First-principles data

TbHI2 (R3m)
functional: r2SCAN+rVV10
remark: 4f levels left out
hull distance: 0.0 meV/atom
mass density: 6.47 g/cm³
formation energy per atom including spin-orbit coupling: -1.398 eV per atom

PmCuPBr (R-3m)
functional: r2SCAN+rVV10
remark: 4f levels left out
hull distance: 3 meV/atom
mass density: 5.80 g/cm³

GaTaO4 (Pna21)
functional: r2SCAN meta-GGA
hull distance: 32 meV/atom
cohesion energy: 6.35 eV per atom
mass density: 8.18 g/cm³
formation energy per atom including spin-orbit coupling: -2.653 eV per atom

C6H2KN3O7 (P21/m)
functional: r2SCAN+rVV10
hull distance: 652 meV/atom
cohesion energy: 4.89 eV per atom
mass density: 2.11 g/cm³

CsRb4CuSb2 (R-3m)
functional: r2SCAN+rVV10
hull distance: 5 meV/atom
cohesion energy: 2.21 eV per atom
mass density: 4.11 g/cm³
formation energy per atom including spin-orbit coupling: -0.484 eV per atom

Na2MnThSe4 (P2/m)
functional: r2SCAN+rVV10
hull distance: 41 meV/atom
cohesion energy: 4.37 eV per atom
mass density: 5.41 g/cm³
formation energy per atom including spin-orbit coupling: -1.511 eV per atom

Ca3Cd2O5 (C2/m)
functional: r2SCAN meta-GGA
hull distance: 0.0 meV/atom
cohesion energy: 4.71 eV per atom
mass density: 5.26 g/cm³

Hf2Fe2CoRhAl2 (P-4m2)
functional: r2SCAN meta-GGA
hull distance: 81 meV/atom
cohesion energy: 5.44 eV per atom
mass density: 10.27 g/cm³
formation energy per atom including spin-orbit coupling: -0.519 eV per atom

Ca5Sn2N6 (C2/m)
functional: r2SCAN meta-GGA
hull distance: 98 meV/atom
cohesion energy: 4.22 eV per atom
mass density: 4.03 g/cm³
formation energy per atom including spin-orbit coupling: -0.703 eV per atom

PdCrO4 (C2/c)
functional: r2SCAN meta-GGA
hull distance: 15 meV/atom
cohesion energy: 4.47 eV per atom
mass density: 4.19 g/cm³

Li2ZnGeSe4 (Pc)
functional: r2SCAN meta-GGA
hull distance: 0.0 meV/atom
cohesion energy: 3.24 eV per atom
mass density: 4.14 g/cm³
measured: density = 4.193 g/cm³ (monoclinic, calculated from X-ray cell)

C16H10AgClN4O6 (P-1)
functional: r2SCAN+rVV10
hull distance: 505 meV/atom
cohesion energy: 4.98 eV per atom
mass density: 2.00 g/cm³